HSE gives Ag$_{2}$GeHgS$_{4}$ (I$\bar{4}$2m, tetragonal) a calculated energy gap of 1.27 eV.
r²SCAN predicts that Ca$_{3}$Ga$_{2}$Sn$_{4}$ (C2/m, monoclinic) has an unscreened intraband plasma energy of 3.18 eV, a minimum unscreened plasma energy over polarizations of 2.33 eV, a ħω of the lowest plasmon of 12.79 eV, a solar absorptance α$_{s}$ (opaque) of 50 %, a visible light transmittance of a 10 nm film of 20 % and a spectral width of the indefinite-permittivity range of 0.00 eV.